{"formula": "Ni2Pd9Bi", "sg": "P4/mmm, No. 123", "xc": "r²SCAN", "distance to the convex hull [meV per atom]": 56, "cohesive energy per atom [eV/atom]": 4.09, "γ_bare [mJ/(mol K²)]": 25.0, "theoretical density [g/cm3]": 11.71, "E_form (SOC) [eV/atom]": -0.032}